Calculations on a-Si29.7Al7.4O47.8N15.1 with DFT-HSE06 (remark: a learned potential made the glass) yield a computed band gap (tail states included) of 5.020 eV.
With DFT-HSE06, we obtain for a-Si17.3Ta12.5Mg2.2O68 (remark: a learned potential made the glass) a computed band gap (tail states included) of 4.942 eV.